Fr4TcO5 in I4, no. 79; r²SCAN; calculated direct gap Eg^dir: 0.81 eV; calculated fundamental gap including spin–orbit effects: 0.75 eV
MnPt6Ga in P4/mmm, no. 123; r²SCAN; gallium 4p occupation number per atom: 2.2; occupied Ga 4p band center relative to the Fermi level: -5.01 eV
double half-Heusler Ti2Ni2InSb; r2SCAN+rVV10; net magnetization: 0.0 μB/atom
lead tetrafluoroberyllate (PbBeF4) in Pnma, no. 62; r2SCAN+rVV10; calculated minimum direct band gap with spin-orbit coupling: 5.35 eV
CdZn3Se2Te2 in R3m, no. 160; MACE-MPA-0 (machine-learned potential) (remark: without LO-TO splitting); maximum zone-center phonon frequency (no LO-TO splitting): 207 cm^-1
silver metaantimonate (AgSbO3) in C2/m, no. 12, temp. 300 K; r²SCAN; phonon frequency below which 50% of the heat is carried: 48 cm^-1; phonon frequency below which 90% of the heat is carried: 304 cm^-1
La2MnAgC in P4/mmm, no. 123; r²SCAN; mean imaginary part of the interband dielectric function from 800 to 2500 nm: 26
Mn4CN in P-6m2, no. 187; r²SCAN; calculated density: 6.22 g/cm3; energy relative to competing phases: 200 meV/atom; E_coh per atom: 4.31 eV/atom; density of states at the Fermi energy: 0.46 per eV per atom
MgSc2MoO6 in P1, no. 1; r2SCAN+U; elastic stiffness constant C11: 311 GPa; elastic stiffness constant C12: 145 GPa; elastic stiffness constant C13: 109 GPa; elastic stiffness constant C22: 297 GPa; elastic stiffness constant C23: 117 GPa; elastic stiffness constant C33: 245 GPa
RbSnP2S7 in C2, no. 5; HSE06; maximum magnitude of the atomic-sphere moment μ(Sn): 0.20 μB
LaVAl2 in Cmcm, no. 63; r²SCAN; ΔHf: -0.2 eV/atom
Pt4AgTiCu4 in Pmmm, no. 47; EAM (force field) (remark: doubtful: it relaxed to a cell whose proportions differ from the given one's by over 8%); lowest optical-branch frequency at the BZ center (negative for an imaginary mode): 34.92 cm^-1
cubic ScNi2 (100)/orthorhombic Ni2Ge (001) interface; r2SCAN+rVV10; work of separation W_sep: 4.11 J/m2; shortest interfacial contact distance: 2.35 Å; Φ(film) − Φ(substrate): -1.40 eV
GeSi2 in I4_1/amd, no. 141, (110) face, 12.4 Å slab, dangling bonds saturated with H; HSE12s; surface EA: 3.6 eV
Sm2SeO6 in P2_1/c, no. 14; r²SCAN; effective mass of electrons: 1.10 m_e
AmI2·2H2O in C2/c, no. 15; r²SCAN; energy above the convex hull: 17 meV/atom; E_coh per atom: 3.46 eV/atom; calculated density: 5.55 g/cm3; formation energy with SOC: -1.226 eV/atom